DFT results

* La2Zn4In3Ga (space group P-4m2, no. 115): r2SCAN unscreened intraband plasma energy 4.73 eV, smallest principal value of unscreened ħω_p 4.12 eV, lowest plasmon frequency 12.30 eV, plasmonic figure of merit −ε′/ε″ at 633 nm 0.12, percentage of solar radiation absorbed by an opaque slab 40 %, visible light transmittance of a 10 nm film 20 %
* Zr2FeRh (space group P4/mmm, no. 123): r2SCAN unscreened intraband plasma energy 4.49 eV, smallest principal value of unscreened ħω_p 4.20 eV, lowest plasmon frequency 12.29 eV, plasmonic figure of merit −ε′/ε″ at 633 nm 0.23, percentage of solar radiation absorbed by an opaque slab 40 %, visible light transmittance of a 10 nm film 23 %
* Ta3Mo4 (space group R-3m, no. 166): r2SCAN unscreened intraband plasma energy 6.52 eV, smallest principal value of unscreened ħω_p 5.96 eV, lowest plasmon frequency 10.96 eV, plasmonic figure of merit −ε′/ε″ at 633 nm 0.06, percentage of solar radiation absorbed by an opaque slab 35 %, visible light transmittance of a 10 nm film 17 %
* TiPd2Pt (space group Amm2, no. 38): r2SCAN unscreened intraband plasma energy 2.49 eV, lowest plasmon frequency 23.24 eV, percentage of solar radiation absorbed by an opaque slab 39 %, visible light transmittance of a 10 nm film 11 %, hyperbolic window width 0.00 eV, avg. Im ε_inter for λ from 800 to 2500 nm 33
* Sc3ZnC4 (space group Immm, no. 71): r2SCAN unscreened intraband plasma energy 2.91 eV, smallest principal value of unscreened ħω_p 2.70 eV, lowest plasmon frequency 12.56 eV, percentage of solar radiation absorbed by an opaque slab 54 %, visible light transmittance of a 10 nm film 38 %, hyperbolic window width 0.00 eV
* Ti8C3N (space group P63mc, no. 186): r2SCAN unscreened intraband plasma energy 1.76 eV, smallest principal value of unscreened ħω_p 1.58 eV, lowest plasmon frequency 17.14 eV, plasmonic figure of merit −ε′/ε″ at 633 nm 0.07, percentage of solar radiation absorbed by an opaque slab 47 %, visible light transmittance of a 10 nm film 33 %
* Mn4AlSiC2 (space group P-6m2, no. 187): r2SCAN unscreened intraband plasma energy 2.87 eV, smallest principal value of unscreened ħω_p 2.24 eV, lowest plasmon frequency 13.75 eV, percentage of solar radiation absorbed by an opaque slab 47 %, visible light transmittance of a 10 nm film 20 %, hyperbolic window width 0.00 eV
* BaCa2Pt7B2 (space group R-3m, no. 166): r2SCAN unscreened intraband plasma energy 3.14 eV, smallest principal value of unscreened ħω_p 2.73 eV, lowest plasmon frequency 16.57 eV, plasmonic figure of merit −ε′/ε″ at 633 nm 0.39, percentage of solar radiation absorbed by an opaque slab 40 %, visible light transmittance of a 10 nm film 29 %
* Zr2AsSe6 (space group C2/m, no. 12): r2SCAN+rVV10 unscreened intraband plasma energy 1.90 eV, smallest principal value of unscreened ħω_p 1.21 eV, lowest plasmon frequency 18.88 eV, percentage of solar radiation absorbed by an opaque slab 65 %, visible light transmittance of a 10 nm film 47 %, hyperbolic window width 0.00 eV
* YZrRu2 (space group Fm-3m, no. 225): r2SCAN unscreened intraband plasma energy 6.01 eV, lowest plasmon frequency 11.70 eV, percentage of solar radiation absorbed by an opaque slab 44 %, visible light transmittance of a 10 nm film 30 %, avg. Im ε_inter for λ from 800 to 2500 nm 16
* Mg5Rh2 (space group R-3m, no. 166): r2SCAN unscreened intraband plasma energy 4.86 eV, smallest principal value of unscreened ħω_p 4.28 eV, lowest plasmon frequency 13.12 eV, plasmonic figure of merit −ε′/ε″ at 633 nm 0.44, percentage of solar radiation absorbed by an opaque slab 39 %, visible light transmittance of a 10 nm film 33 %
* Hf2CuSi2 (space group C2/m): r2SCAN unscreened intraband plasma energy 3.56 eV, smallest principal value of unscreened ħω_p 3.22 eV, lowest plasmon frequency 18.53 eV, percentage of solar radiation absorbed by an opaque slab 48 %, visible light transmittance of a 10 nm film 24 %, hyperbolic window width 0.00 eV
* BaAg3Cd2 (space group P6/mmm, no. 191): r2SCAN unscreened intraband plasma energy 5.31 eV, smallest principal value of unscreened ħω_p 4.26 eV, lowest plasmon frequency 7.91 eV, plasmonic figure of merit −ε′/ε″ at 633 nm 1.3, percentage of solar radiation absorbed by an opaque slab 27 %, visible light transmittance of a 10 nm film 40 %
* Ca3Ag2Sn3 (space group Cmcm, no. 63): r2SCAN unscreened intraband plasma energy 3.26 eV, smallest principal value of unscreened ħω_p 2.78 eV, lowest plasmon frequency 12.00 eV, percentage of solar radiation absorbed by an opaque slab 49 %, visible light transmittance of a 10 nm film 22 %, hyperbolic window width 0.00 eV
* Ti4Ta2NbMo2 (space group P-1): r2SCAN unscreened intraband plasma energy 3.98 eV, smallest principal value of unscreened ħω_p 3.58 eV, lowest plasmon frequency 10.07 eV, plasmonic figure of merit −ε′/ε″ at 633 nm 0.24, percentage of solar radiation absorbed by an opaque slab 36 %, visible light transmittance of a 10 nm film 25 %
* Zr2AlGe (space group P21/m, no. 11): r2SCAN unscreened intraband plasma energy 3.59 eV, smallest principal value of unscreened ħω_p 2.60 eV, lowest plasmon frequency 16.82 eV, percentage of solar radiation absorbed by an opaque slab 49 %, visible light transmittance of a 10 nm film 26 %, hyperbolic window width 0.00 eV